Simulation summary

Formula, Space group, Theory, Result
cubic ZnSe, -, PBEsol, cell volume V 179.2 Å³; number of formula units Z 4
ZrAs, P6_3/mmc, r2SCAN, cell volume V 245.6 Å³; number of formula units Z 6; volume per atom 20.47 Å³
AgHg2InS4, Pmn21, r2SCAN, cell volume V 405.4 Å³; number of formula units Z 2
FeRh2In, Fm-3m, MACE-MPA-0 (machine-learned potential), cell volume V 246.1 Å³; number of atoms in the cell 16
Cd3PbSTe3, P3m1, r2SCAN, cell volume V (8 atoms) 280.4 Å³; volume per atom 35.05 Å³
cubic SrTiO3, Pm-3m, revTPSS, cell volume V (5 atoms) 60.63 Å³
Sb2Te3, C2/m, r2SCAN+D3(BJ), cell volume V 333.0 Å³; number of formula units Z 2
ThNi2Pt3, Imm2, r2SCAN, cell volume V 196.0 Å³; number of formula units Z 2; volume per atom 16.33 Å³
beta-ErH2, -, PBEsol, cell volume V 136.3 Å³; number of formula units Z 4
V2Ni6Pd, C2/m, r2SCAN, cell volume V (18 atoms) 204.3 Å³
LiNO2, Imm2, HSE06, cell volume V (8 atoms) 82.48 Å³; volume per atom 10.31 Å³
Pb2WTeO8, I-4, r2SCAN, cell volume V (Z = 2) 363.9 Å³
HfZrTi2Si4, Pm, PET-OMat-S (machine-learned potential), cell volume V 129.7 Å³; number of formula units Z 1
Mo2Sb3, C2/m, MACE-MPA-0 (machine-learned potential), cell volume V (Z = 4) 420.7 Å³
Ti2O3F2, Cmmm, r2SCAN+U+rVV10, cell volume V 177.8 Å³; number of formula units Z 2
InGa5P2Sb4, P3m1, SG4, cell volume V (12 atoms) 316.5 Å³
BGaP2, P-4m2, PBEsol, cell volume V 61.88 Å³; number of formula units Z 1
Cu2Ge, Fm-3m, HISS, cell volume V 181.5 Å³; number of formula units Z 4
Cu15CdZnB15S32, P1, B3LYP, cell volume V (Z = 1) 979.2 Å³; volume per atom 15.30 Å³
Ba2TiO4, P21/c, revPBE, cell volume V 526.1 Å³; number of atoms in the cell 28
Pt2S3Se, P3m1, rev-vdW-DF2, cell volume V 119.4 Å³; number of formula units Z 1
IrSi2, P-62m, PBEsol, cell volume V (9 atoms) 122.6 Å³
CuMnSbO4, Imma, r2SCAN+U, cell volume V (28 atoms) 349.4 Å³; volume per atom 12.48 Å³
TaP4, P4/mmm, PBE, cell volume V 84.32 Å³; number of formula units Z 1; volume per atom 16.86 Å³
GaAlP2, R3m, PBEsol, cell volume V (hexagonal axes) 251.2 Å³; number of formula units Z 3
In2AlBN4, R3m, PBEsol, "cell volume V (hexagonal axes, Z = 3) 281.9 Å³; volume per atom 11.74 Å³"
InSbSe2, R3m, rVV10, "cell volume V (hexagonal axes, Z = 3) 353.4 Å³"
Ni2B, I4/mcm, PBEsol, cell volume V (Z = 4) 102.0 Å³
LiFeWO4, P4_322, PBE+U, cell volume V 332.4 Å³; number of atoms in the cell 28
Sr2SnBiP2, P4mm, PBE, cell volume V 180.0 Å³; number of atoms in the cell 6
Hf2Be2Tl, Cmmm, r2SCAN, cell volume V 164.5 Å³; number of formula units Z 2
SrSnS2, Pmm2, PBEsol, cell volume V 102.0 Å³; number of formula units Z 1